Simulation summary

orthorhombic AgAlSeTe (I2₁2₁2₁); PET-OMAD-S (machine-learned potential); softest optical mode frequency at q = 0 (negative if unstable): 19.16 1/cm; average linear thermal expansion coefficient at 300 K: 3.764 ×10⁻⁶ K⁻¹; macroscopic Grüneisen parameter at 300 K: 0.398; Cp (300 K): 93.80 J/(mol K); S_298.15: 162.80 J/(mol K)